Calculations on monoclinic Na2FeO3 (Cc) with the RPA on the volume (on r²SCAN's orbitals) yield a V0 (RPA) of 11.56 A^3/atom.